Computed values

According to DFT-LDA, MgScAu2 in Fm-3m has a volume of the unit cell (16 atoms) of 279.4 Å³.
At the DFT (PBEsol) level, SrPtAl in P-6m2 shows a volume of the unit cell (Z = 1) of 72.58 Å³.